Calculated properties

AgAsSe2 (R-3m); B3LYP; ΔE_f: 0.00 eV atom⁻¹; vs measured: AgAsSe2 (phase not stated): formation enthalpy = -54.4 kJ/mol (298 K, EMF)
MoSiY (P4/nmm); r²SCAN; ΔE_f: -0.58 eV atom⁻¹
Na6Co(SO4)4·4H2O (P-1); r2SCAN+U; ΔE_f: -1.69 eV atom⁻¹
Bi4GeHg2 (R-3m); r2SCAN+rVV10; ΔE_f: 0.06 eV atom⁻¹
ordered NiGe0.5Si0.5 (P21/m); r²SCAN; ΔE_f: -0.37 eV atom⁻¹
Ge3NaP3 (Pmc21); r2SCAN+D3; ΔE_f: -0.22 eV atom⁻¹
CuAl0.875In0.125Se2 (I-42d), random alloy; r²SCAN; ΔE_f: -0.73 eV atom⁻¹
Pd7Sn3 (C2/m); r²SCAN; ΔE_f: -0.48 eV atom⁻¹
Ba2GePo2S2 (P21/m); r2SCAN+rVV10; ΔE_f: -1.42 eV atom⁻¹
C8H8BiCl3N4 (P-1); r2SCAN+rVV10; ΔE_f: -0.18 eV atom⁻¹
Mn2Pd8Te (Immm); r²SCAN; ΔE_f: -0.30 eV atom⁻¹
Ag2O4SiZn (I-42m); BLYP; ΔE_f: -1.52 eV atom⁻¹
AgHg2InS4 (I-42m); r2SCAN+rVV10; ΔE_f: -0.38 eV atom⁻¹
AgCrS4Zr (P21/m); r²SCAN; ΔE_f: -1.12 eV atom⁻¹
Ca2Pt2Sn (Immm); r²SCAN; ΔE_f: -1.00 eV atom⁻¹
DyGaO3 (dysprosium orthogallate) (Pnma); r2SCAN+U; ΔE_f: -3.12 eV atom⁻¹